Computed values

PKU-5 (Al4B6O15) by NEVPT2 → position of the Cr³⁺ ⁴T_2 absorption band 2.31 eV, energy of the ⁴T1(F) ligand-field band of trivalent chromium 3.35 eV